[r2SCAN] Ga2PdSc [Cmcm]: width of the energy range where the principal components of Re ε differ in sign = 0.00 eV, mean imaginary part of the interband dielectric function from 800 to 2500 nm = 29
[HSE06] Ni2Co3Ir [P3m1], (11-20) face, 7.7 Å thick film: density of states within about 0.2 eV of the Fermi energy = 0.185 states/eV per atom, spin polarization P close to the Fermi level = 8.83 %
[r2SCAN] Rh3Ni7 [C2/m], (110) surface, 13.8 Å film: density of states within about 0.2 eV of the Fermi energy = 1.033 states/eV per atom, spin polarization P close to the Fermi level = -67.46 %, maximum local spin moment = 1.123 Bohr magnetons
[r2SCAN] Rh2ScLi3O6 [C2/m]: mh* at 26° from [101] = 2.6 mₑ, mh* (∥ b) = 2.7 mₑ, mh* at 15° from [10−1] = 10 mₑ
[r2SCAN] Ru5Hf2B2Sb [P4/mbm]: imaginary dielectric function ε2 (interband only) at 0.5 eV = 18, imaginary dielectric function ε2 (interband only) at 0.75 eV = 12, imaginary dielectric function ε2 (interband only) at 1 eV = 13, imaginary dielectric function ε2 (interband only) at 1.25 eV = 12, imaginary dielectric function ε2 (interband only) at 1.5 eV = 13, imaginary dielectric function ε2 (interband only) at 2 eV = 19
[r²SCAN+rVV10] Am2RbSbS8 [Cm]: absolute value of the spin moment μS at the Am site (SOC included) = 5.28 Bohr magnetons, absolute value of the spin moment μS at the S site (SOC included) = 0.12 Bohr magnetons, net spin magnetic moment including spin–orbit interaction = 9.69 μB per formula unit
[r²SCAN with HSE06 band edges] K2NiF4-type ZrBa2O4, barium vacancy (V_Ba) (remark: further charges may be stable): N_unpaired (q = +2) = 0.00, N_unpaired (q = -1) = 1, N_unpaired (q = -2) = 0.00
[r²SCAN with HSE06 band edges] chalcopyrite-type CuPN2, silicon-for-nitrogen substitution (Si_N), Δμ from equilibrium with the host's decomposition products (remark: further charges may be stable): formation energy at the VBM for charge state +2 = 6.45 eV, formation energy at the VBM for charge state -1 = 9.62 eV
[PBEsol] AlNiCrTi [F-43m], +1.2% strain applied along the [001] axis: density of states within about 0.2 eV of the Fermi energy = 1.463 states/eV per atom, ⟨vF⟩ = 1.228 10⁵ m/s, spin polarization P close to the Fermi level = -77.80 %, maximum local spin moment = 1.036 Bohr magnetons, energy relative to the unstrained structure = 0.338 meV per atom, uniaxial stress σ (positive in tension) = 0.799 GPa
[r²SCAN shifted to the HSE06 gap] AgAuSe4 [P2/c]: refractive index extrapolated to infinite wavelength = 3.77, optical dielectric constant = 14.2, refractive index at 589 nm = 3.54, static electronic birefringence = 0.716, birefringence at 589 nm = 1.288, energy at which direct absorption first reaches 1 per micrometre = 1.34 eV
[HSE06] Rb2BeTe2 [Ibam]: computed band gap = 3.3 eV
[r2SCAN] Al7Au3Nd [R-3c], (0001) face, top layer half a layer of Al, then Nd and, on the other side, top layer half a layer of Al, then Au3Al: average surface energy of the two slab faces = 1.61 J m-2, directionally averaged mean tensile surface stress f = 0.9 N/m
[r2SCAN] NaYSiO4 [Pnma]: ⟨V_Bader⟩(Na) = 8.3 Å3, ⟨V_Bader⟩(Y) = 12.9 Å3, ⟨V_Bader⟩(Si) = 2.8 Å3, ⟨V_Bader⟩(O) = 16.9 Å3
[HSE06] Co4NbZr2Ge4 [Imm2]: density of states within about 0.4 eV of the Fermi energy = 0.390 states/eV per atom, formation energy referenced to the Immm phases of Nb3Co4Ge4 and Zr3Co4Ge4 = -6.193 meV per atom
[r²SCAN+U] USrCsBr6 [P-31c]: absolute value of the spin moment μS at the U site (SOC included) = 2.68 Bohr magnetons, net spin magnetic moment including spin–orbit interaction = 2.90 μB per formula unit
[r2SCAN] Ga3TlRb2F12 [R-3m]: in-plane (ab) hole effective mass = 5.9 mₑ, mh* (∥ c) = 26 mₑ